First-principles data

We ran SevenNet-l3i5 (machine-learned potential) on rock-salt SrO [Fm-3m] and found that its unit cell volume (Z = 4) is 141.1 Å³ and its volume per atom is 17.64 Å³.

When MoB<sub>2</sub> [P6<sub>3</sub>/mmc] is calculated with PET-OMat-S (machine-learned potential), the unit cell volume is 110.4 Å³, the number of formula units Z is 4 and the volume per atom is 9.200 Å³.